Within HSE, U3NaO5S3 (space group #189) is found to have a calculated bandgap energy of 1.9 eV. Within PBEsol against the same mixture relaxed again, CuAuGa2Al2 (space group P4mm) (compare: mixture) is found to have a formation energy with respect to competing phases (PBEsol) of 35 meV atom⁻¹. Within r²SCAN, Sn4Co2Mg (space group #166) is found to have an imaginary part of the interband dielectric function at 3 eV of 15 and an imaginary part of the interband dielectric function at 5 eV of 8.8. Within r²SCAN, VGa12Al6 (space group R-3) is found to have an unscreened Drude ħω_p of 4.33 eV, a lowest plasmon frequency of 14.59 eV, a Q_LSP (−ε′/ε″) at 633 nm of 0.39, a solar absorptance of an opaque sample of 27 %, a visible light transmittance of a 10 nm film of 8 % and a spectral width of the hyperbolic regime of 0.00 eV. Au4AgBa2Ge3 (space group #115) was studied in r²SCAN, where its volume-normalised absorption cross-section of a small spherical particle in water over 400–700 nm equals 21 μm²/μm³ and its volume-normalised absorption cross-section of a small spherical particle in water over 700–1350 nm equals 7.5 μm²/μm³. Within HSE, RbLiInF5 (space group C2/c) is found to have a calculated bandgap energy of 7.4 eV. Ca3SbN (space group P63/mmc) was studied in r²SCAN, where its formation energy from the elements equals -1.2 eV atom⁻¹. A dilute As solute in Cu2Sb-type manganese aluminum germanide (space group #129) was studied in r²SCAN (remark: it replaces Ge), where its ΔH_sol at saturation equals 0.82 eV and its relaxation volume ΔV_rel equals 2.4 Å³ per solute atom. Within SevenNet-0 (machine-learned potential), Zr3VN4 (space group Pmm2) is found to have a formation energy from the elements of -1.4 eV atom⁻¹. In3Se4 (space group R-3m) was studied in r²SCAN+D4+SOC, where its density of states N(E) averaged over approximately E_F ± 0.2 eV equals 0.154 states/eV per atom. Within r²SCAN, CuNiHfSi2 (space group #119) is found to have a highest phonon energy ħω_max of 66 meV. Within r²SCAN, half-Heusler BiNiLu is found to have a mass density of 11.47 g cm⁻³, a formation energy with respect to competing phases of -83 meV atom⁻¹ and an atomization energy per atom of 4.45 eV atom⁻¹. A Li-for-Cd substitution (Li_Cd) in Ga2Zn3CdAg2S8 (space group #1) was studied in r²SCAN with HSE06 band edges (remark: further charges may be stable), where its acceptor level (0/1-) above E_v equals 0.40 eV and its acceptor level (0/1-) below E_c equals 2.27 eV. CaNaP3O9 (space group #2) was studied in r²SCAN, where its magnitude of e²qQ/h at the Ca site equals 2.17 MHz and its highest Ca NQR frequency equals 0.457 MHz. Within r²SCAN, a (10-1)-oriented surface of lithium monophosphide (space group #14) is found to have an E_surf of 0.4 J m⁻². Ge2Br3F (space group #12) was studied in r²SCAN+rVV10, where its energy above the convex hull equals 72 meV atom⁻¹, its atomization energy per atom equals 3.15 eV atom⁻¹ and its mass density equals 3.87 g cm⁻³. Within derived from PBEsol, and from the RPA on the lowest face (on RPBE's orbitals, with PBEsol's relaxation), CuHf (space group #129) is found to have a product of shear modulus and interatomic spacing divided by the surface energy in the random phase approximation of 8.0. lithium tetrabromogallate (space group #14) was studied in r²SCAN+rVV10, where its shear modulus G equals 8.8 GPa, its elastic modulus (E) equals 21.7 GPa, its Poisson coefficient equals 0.24, its mass density equals 3.93 g cm⁻³, its bulk modulus B equals 13.6 GPa and its A^U equals 0.35. AlSr2BaO4F (space group #140) (-1.6% (110) biaxial strain) was studied in r²SCAN+D3(BJ)-ATM, where its harmonic average of the effective mass of holes over crystal directions equals 1.823 m0, its strain energy equals 5.169 meV atom⁻¹ and its avg. in-plane stress (+ = tension) equals -3.609 GPa. Ga2ScLa2 (space group #12) was studied in r²SCAN, where its on-site magnetic moment m_Sc equals -0.05 μB. Al2BP3 (space group #119) was studied in HSE, where its average volume per atom equals 17 Å³/atom. Within r²SCAN, PdCa2N (space group #63) is found to have an optical dielectric constant (real part, 633 nm) of 5.7 and an absorptive part ε_2 of the complex permittivity for 633 nm light of 11. A vacant O site (Va_O) in In2Ra2O5 (space group #46) (8c site (0.01, 0.75, 0.25), most favorable growth conditions for this defect) was studied in r²SCAN with HSE06 band edges (remark: further charges may be stable), where its E_f(q = +2, E_F = E_VBM) equals -2.88 eV, its E_f(q = +1, E_F = E_VBM) equals -1.05 eV and its E_f(q = 0, E_F = E_VBM) equals 0.83 eV. La6GeTe5 (space group #12) was studied in r²SCAN+rVV10, where its free-carrier plasma frequency equals 3.56 eV, its Fermi-surface rms average of v_F equals 5.63 ×10⁵ m/s, its λ × ρ_0 equals 22.6 ×10⁻¹⁶ Ω m², its lowest free-carrier plasma energy equals 3.45 eV, its ω_p,max equals 3.65 eV and its ρλ product along the best axis equals 21.4 ×10⁻¹⁶ Ω m².